Calculations on Y in dilute solid solution in B2 MnNi with r2SCAN (remark: it replaces Mn) yield a solution energy at the solubility limit of 1.37 eV and a volume change of 12.8 Å³ per solute atom.
Calculations on trigonal BaMg2As2(0001) grown on tetragonal tellurium dioxide (110) with r²SCAN+rVV10 with HSE06 band edges yield a VBO (BaMg2As2 relative to TeO2) of 1.76 eV and a CBO (BaMg2As2 relative to TeO2) of -0.787 eV.
Calculations on Li3AlSiO5 in Pna21, orthorhombic (temperature: 600 K) with r2SCAN yield a κ_L along a in a single 100 nm grain of 5.0 W/(m K), a κ_L along b in a single 100 nm grain of 4.0 W/(m K) and a c-axis κ_ph within one 100 nm crystallite of 6.5 W/(m K).
With r²SCAN+rVV10 and r²SCAN, we obtain for LiAlTe2 (lithium aluminum telluride) in I-42d, tetragonal a max. thickness-shear k² of 0.4 %, a highest transverse thin-film piezoelectric coefficient e_31,f of 0.09 C/m2 and a maximum piezoelectric energy-harvesting figure of merit (FOM) of 0.11 GPa.
With r2SCAN, we obtain for Ag3SbO4 in P4122, tetragonal an atomic volume of 13.9 Å³/atom.
With r²SCAN+U, we obtain for Ca2BiCrO6 in P21/m, monoclinic (temperature: 300 K) a cubic anharmonicity of the forces at classical thermal amplitudes as a percentage of the harmonic term of 16, a percentage contribution of four-phonon processes to the scattering of heat-carrying phonons of 13 and a coherences' conductivity κ_C as a percentage of total lattice thermal conductivity of 15.
With PBEsol, we obtain for InAl2P2Sb in P3m1 an atomic volume of 24.5 Å³/atom.
With r2SCAN, we obtain for NiRh2Pt in P4mm an electronic density of states N(E_F) with SO coupling of 1.20 per eV per atom and a binding energy per atom relative to free atoms (SOC included) of 5.08 eV atom⁻¹.
With r2SCAN, we obtain for FeIrCuGa in F-43m, cubic an electronic density of states N(E_F) with SO coupling of 0.46 per eV per atom.
With MS1, we obtain for Si7Ge2Sn5 in R3m (-2.4% biaxial strain in the (10-10) plane) (remark: doubtful: so small a gap may close between the k-points) a calculated E_g of 0.03 eV.
Calculations on La4AuGa12 in Im-3m with r2SCAN yield an optical dielectric constant (real part, 633 nm) of -14 and an imaginary relative permittivity (2nk) at 633 nm of 30.
Calculations on a random alloy of V0.25Fe0.75 in Im-3m with r2SCAN yield an energy of mixing of -60.6 meV per atom, a regular solution parameter Ω of -0.323 eV per shared site, a spin magnetisation per atom of 1.42 μB per atom, a mass density of 7.55 g/cm³ and a unit-cell volume increase over the Vegard value of -1.0 %.
Calculations on Hg6SSe5 in P3m1, trigonal with PBEsol yield an E_f of -0.20 eV atom⁻¹.
With r2SCAN, we obtain for Mg4Rh3Zn in I4/mmm, tetragonal a single-crystal elastic constant C11 of 210 GPa, a single-crystal elastic constant C12 of 39.0 GPa, a single-crystal elastic constant C13 of 81.4 GPa, a single-crystal elastic constant C33 of 163 GPa, a single-crystal elastic constant C44 of 75.2 GPa and a single-crystal elastic constant C66 of 29.0 GPa.
With r²SCAN+U+rVV10, we obtain for Sr4Mn3O8Cl2 in I4/mmm, tetragonal an rms thermal displacement of Cl atoms parallel to c at 298 K of 0.102 Å and an rms vibrational amplitude of chlorine in a direction perpendicular to c at 298 K of 0.089 Å.
With r2SCAN, we obtain for anti-Ruddlesden–Popper Ca4As2O (remark: without LO-TO splitting) a highest phonon wavenumber at q = 0 (without LO–TO splitting) of 429 cm^-1.
With PBEsol, we obtain for Cs2TlCl3 in Immm, orthorhombic ((001) biaxial strain, ε = -1.5%) a strain-induced change in total energy of 1.468 meV per atom and an average of the two in-plane principal stresses (tension taken as positive) of -0.426 GPa.
With r²SCAN+rVV10, we obtain for Ba4AlAs4 in P42/nmc a magnitude of the Al quadrupole coupling constant of 1.16 MHz, an Al NQR frequency ν_NQR (highest line) of 0.348 MHz, an As-site V_zz of 6.38 ×10²¹ V/m², a (V_xx − V_yy)/V_zz at the As site of 0.55, a magnitude of the As quadrupole coupling constant of 48.0 MHz and an As NQR frequency ν_NQR (highest line) of 25.2 MHz.
Calculations on a pair made of a F dopant on an O site and a C dopant on an O site in bixbyite indium oxide in Ia-3, cubic with r2SCAN yield a pairing energy for C_O^2+ + F_O^+ -> (C_O-F_O)^3+ (positive if bound) of -0.29 eV.
Calculations on the (1 0 -1) surface of Ag8Zn4MnSc3F28 in Pm, monoclinic with r2SCAN (remark: may be polar) yield a surface energy of 0.47 J/m².
Calculations on F-43m CdTe(110) on P21/c LaVO4(001) with r²SCAN+rVV10 with HSE06 band edges yield a VBO (CdTe relative to LaVO4) of 3.19 eV and a CBO (CdTe relative to LaVO4) of -0.63 eV.
With r²SCAN+rVV10, we obtain for La6In2ON in Fm-3m an E_f of -1.36 eV atom⁻¹.
With r²SCAN+U, we obtain for the (0 0 1) surface of K2NiF4-type dicalcium silicate a surface energy of 0.90 J/m².
With r2SCAN, we obtain for PdCu4Zn5 in P4/mmm, tetragonal a calculated E_g of 0.00 eV.